When Nb2Se9 [P-1] is calculated with r²SCAN+rVV10, the vibrational Helmholtz energy A_vib at 50 K is 30 meV per atom, the vibrational Helmholtz energy A_vib at 100 K is 25 meV per atom, the vibrational Helmholtz energy A_vib at 200 K is 3 meV per atom, the vibrational Helmholtz energy A_vib at 298 K is -29 meV per atom, the vibrational Helmholtz energy A_vib at 600 K is -171 meV per atom and the vibrational Helmholtz energy A_vib at 1000 K is -419 meV per atom.